First-principles data

Crystal; Symmetry; Functional; MLIP-relaxed volume [Å³ per atom]; MLIP formation energy (MLIP-relaxed structures) [eV atom⁻¹]; Formation energy with respect to competing phases, with relaxations and energies from the same ML interatomic potential [meV atom⁻¹]
Zr2NbIn; P4/mmm; the learned potential PET-MAD, at its own relaxed structure and not DFT's; 21.52; -0.203; 59
Ba3Au2Si; Cmcm; the learned potential PET-MAD, at its own relaxed structure and not DFT's; 33.32; -0.668; 70
ZrAsTe; P4/nmm; the learned potential PET-MAD, at its own relaxed structure and not DFT's; 24.28; -0.988; 43
RbCd5As; P4/nmm; the learned potential PET-MAD, at its own relaxed structure and not DFT's; 24.85; -0.164; 81
NaV2SiO6; C2; the learned potential PET-OMATPES, at its own relaxed structure and not DFT's; 11.42; -2.648; 34
Zr3ON; Imm2; the learned potential PET-MAD, at its own relaxed structure and not DFT's; 14.62; -1.926; 95
Sc3Ni3Al2Si; P-62m; the learned potential PET-OMATPES, at its own relaxed structure and not DFT's; 15.60; -0.537; 187
Li8SrSn; R-3m; the learned potential PET-MAD, at its own relaxed structure and not DFT's; 22.85; -0.158; 65
CsSn2; P-3m1; the learned potential PET-MAD, at its own relaxed structure and not DFT's; 42.15; -0.293; 43
Co3Be2P; P212121; the learned potential PET-OMATPES, at its own relaxed structure and not DFT's; 9.29; -0.306; 121
LaIr2Be2; Fddd; the learned potential PET-MAD, at its own relaxed structure and not DFT's; 16.71; -0.653; 24
SrLa2CuO5; P21/m; the learned potential PET-MAD, at its own relaxed structure and not DFT's; 15.98; -2.797; 121
Nb2SiI2; P-3m1; the learned potential PET-MAD, at its own relaxed structure and not DFT's; 25.50; -0.442; 230
BaMg2P2; I4/mmm; the learned potential PET-MAD, at its own relaxed structure and not DFT's; 24.16; -1.110; 34
Sr3La3Cr2N7; R3; the learned potential PET-OMATPES, at its own relaxed structure and not DFT's; 16.53; -1.163; 53
NdRh6Be2Pb; Fm-3m; the learned potential PET-OMat, at its own relaxed structure and not DFT's; 15.62; -0.243; 216